DFT results

| Compound | Space group | Functional | Result |
|---|---|---|---|
| monoclinic Cs₂Na₂CeS₄ | C2/m, #12 | r²SCAN+rVV10 | unit cell volume 517.9 Å³; number of formula units Z 2 |
| tetragonal Na₂HCl | P4/mmm, #123 | SCAN | unit cell volume 76.06 Å³; number of formula units Z 1; volume per atom 19.01 Å³ |
| trigonal Cu₄ZnAl₅ | P3̄m1, #164 | r2SCAN | volume of the unit cell (10 atoms) 144.5 Å³ |
| K3Tl3CaBr8 | R-3m | r²SCAN+rVV10 | conventional cell volume (hexagonal axes) 1678 Å³; number of formula units Z 3 |
| tetragonal NaCu₂VTe₄ | P4̄2m, #111 | r2SCAN | unit-cell volume (8 atoms) 261.3 Å³; volume per atom 32.66 Å³ |
| triclinic KGaF₃ | P1̄, #2 | PET-MAD-S 1.6 (machine-learned potential) | unit cell volume (Z = 2) 173.2 Å³ |
| monoclinic NbW₂CN₂ | Cm, #8 | r2SCAN | unit-cell volume (Z = 2) 125.5 Å³; volume per atom 10.46 Å³ |
| orthorhombic CrRu₂MgZn | Pmmn, #59 | HSE06 | conventional cell volume (20 atoms) 280.6 Å³ |
| hexagonal TcSi | P6̄m2, #187 | PBEsol | unit cell volume (2 atoms) 27.58 Å³; volume per atom 13.79 Å³ |
| orthorhombic MgPt₃In₅Te | Fmm2, #42 | PBEsol | unit cell volume 1694 Å³; number of formula units Z 8; volume per atom 21.17 Å³ |
| orthorhombic Mo₂RhAl | Pmmm, #47 | r2SCAN | unit cell volume 58.86 Å³; number of atoms in the cell 4; volume per atom 14.71 Å³ |
| hexagonal RbLiS | P6̄m2, #187 | PET-OMat-S+D3(BJ) (machine-learned potential) | unit cell volume (Z = 1) 72.17 Å³ |
| Sc12Ni6In | Im-3 | r2SCAN | unit-cell volume 733.8 Å³; number of formula units Z 2 |
| orthorhombic SrCo₂Ga₅ | Immm, #71 | PBEsol | cell volume (16 atoms) 270.0 Å³; volume per atom 16.87 Å³ |
| diamond cubic silicon | - | rSCAN | volume of the conventional unit cell 160.6 Å³; number of atoms in the cell 8 |
| hexagonal ScB₅P₆ | P6̄2m, #189 | PBE+D3(BJ) | unit cell volume 185.5 Å³; number of formula units Z 1 |
| monoclinic HB₃O₅ | P2₁, #4 | r2SCAN | volume of the unit cell (Z = 2) 124.0 Å³; volume per atom 6.890 Å³ |
| tetragonal Pt₂NiPdAu₂Ga₂ | P4mm, #99 | HSE12s | unit cell volume (Z = 1) 118.2 Å³; volume per atom 14.78 Å³ |
| tetragonal Cs₂TeBr₄I₂ | I4/mmm, #139 | r²SCAN+rVV10 | unit cell volume (18 atoms) 696.5 Å³ |
| monoclinic Pd₆AgAu₃Sn₂ | Cm, #8 | MACE-MPA-0 (machine-learned potential) | volume of the conventional unit cell 409.4 Å³; number of formula units Z 2 |
| Nb4Si4Bi3Sb | I4mm | PET-OMat-S (machine-learned potential) | unit cell volume 470.4 Å³; number of formula units Z 2 |
| monoclinic MgSe₂ | C2/m, #12 | HSE03 | volume of the unit cell 148.3 Å³; number of atoms in the cell 6 |
| B2 YMg | Pm-3m | r²SCAN+D4 | unit cell volume 55.06 Å³; number of formula units Z 1 |
| tetragonal ordered CdS₀.₅Se₀.₅ | P4̄m2, #115 | PBEsol+D3 | cell volume 104.2 Å³; number of atoms in the cell 4 |
| tetragonal Mg₁₇Eu₂Ir₄ | I4̄2m, #121 | PBE+U | conventional cell volume 1017 Å³; number of atoms in the cell 46 |
| tetragonal YAgIn₅ | P4/mmm, #123 | LDA | volume of the unit cell (7 atoms) 162.0 Å³ |
| tetragonal ZnSc₂SiO₆ | I4/m, #87 | LDA | volume of the conventional unit cell 186.9 Å³; number of formula units Z 2; volume per atom 9.344 Å³ |
| LiV4O4F | P21/m | r²SCAN+U | conventional cell volume (Z = 2) 195.6 Å³ |
| hexagonal Li₂Be₂PAs | P6̄m2, #187 | rSCAN | unit cell volume 89.92 Å³; number of formula units Z 1 |
| tetragonal GdAgBi₂ | P4/nmm, #129 | r²SCAN+rVV10 | unit cell volume 210.0 Å³; number of formula units Z 2 |
| orthorhombic Na₇Mn₂Cl₉F₂ | Immm, #71 | r²SCAN+U | unit cell volume 852.8 Å³; number of formula units Z 2 |
| Ta4Nb5 | P-3m1 | PET-OMat-S (machine-learned potential) | cell volume V (Z = 1) 164.5 Å³ |